Simulation summary

- Rb2CaMgSb2 in P-4m2: DFT-r2SCAN unit cell volume 225.3 Å³, number of atoms in the cell 6